r2SCAN meta-GGA run on Ca2La7 in P-31m finished: net spin moment = 0.00 μB per atom